Simulation summary

[r2SCAN] ZnInGaTe₄ (I4̄): κL along the highest-κ direction at 300 K (r2SCAN, BTE) = 4.62 W/(m K)